DFT (r2SCAN) gives GaMnAg2Se4 [Ama2, no. 40] (remark: doubtful: it includes the strain energy of another functional's geometry) an energy relative to the I-4 order of 13.26 meV/atom.